When HfSb2 [#129] is calculated with optB88-vdW, the mean density of states in a window of roughly ±0.2 eV centred on E_F is 0.389 states/eV per atom.

When Y2TeS [#160] is calculated with HSE06, the minimum optical phonon frequency ω_min at the Γ point (imaginary modes negative) is 125.7 cm-1.

When Dy substituting for Sc in ZnSc2O4 spinel (defect formation energy minimized over growth conditions) is calculated with r2SCAN with HSE06 band edges, the formation energy (E_F = E_g/2) is 0.85 eV.

When non-crystalline LaAlON (27.6 at.% La, 14.2 at.% Al, 48.8 at.% O and 9.3 at.% N) is calculated with r2SCAN+rVV10 (remark: a learned potential made the glass), the ε_∞ is 4.25 and the static relative permittivity is 21.7.

We ran SCAN+rVV10 on HfSiO4 [I41/amd] (+1% uniaxial strain along [001]) and found that its calculated lowest direct bandgap is 6.422 eV.

We ran r2SCAN+rVV10 on VW4Se10 [#160] (evaluated at temperature T = 600 K) and found that its frequency at which the normalised accumulated lattice thermal conductivity reaches 50% is 75 cm-1 and its frequency at which the normalised accumulated lattice thermal conductivity reaches 90% is 107 cm-1.

We ran SevenNet-l3i5 (machine-learned potential) on SrMnP [#129] (at p = 4.5 GPa) (remark: doubtful: it relaxed to a cell whose proportions differ from the given one's by over 8%) and found that its second-order elastic constant C44 is 14.38 GPa, its Hill-averaged Poisson ratio is 0.315, its longitudinal wave speed c_L in a polycrystal is 4.875 km s⁻¹, its polycrystalline shear wave velocity is 2.536 km s⁻¹ and its Debye temperature from elastic wave velocities is 313.4 K.

When ThCN [#12] is calculated with r2SCAN, the static ε_r is 19.5.

We ran r2SCAN+rVV10 on AgPtH2Cl8 [#12] and found that its zz component of the Ag electric-field-gradient tensor in its principal axis system is -12.3 ×10²¹ V/m², its EFG asymmetry (Ag) is 0.30, its zz component of the H electric-field-gradient tensor in its principal axis system is 1.86 ×10²¹ V/m², its EFG asymmetry (H) is 0.05, its magnitude of the H quadrupole coupling constant is 0.129 MHz and its highest pure quadrupole resonance frequency of hydrogen is 0.098 MHz.

We ran r2SCAN on Pt5Ge [#12] and found that its unscreened Drude plasma energy is 4.82 eV, its lowest unscreened intraband plasma energy over electric-field directions is 3.71 eV, its Q_LSP (−ε′/ε″) at 633 nm is 0.39, its solar absorptance at zero transmittance is 33 %, its fraction of daylight transmitted by a 10-nm-thick film is 18 % and its hyperbolic window width is 0.00 eV.

We ran r2SCAN on Lu2Co3Si5 [#15] and found that its Lu 5d PDOS at E_F (states/eV/Lu atom) is 0.30, its Lu 4f PDOS at E_F (states/eV/Lu atom) is 0.003, its Co 3d PDOS at E_F (states/eV/Co atom) is 0.48 and its Si 3p PDOS at E_F (states/eV/Si atom) is 0.13.

When V3AlC2 [P63/mmc] is calculated with r2SCAN with the coupling to phonons, the linear specific heat coefficient γ_el (r2SCAN, incl. any SOC correction) is 8.26 mJ/(mol K²).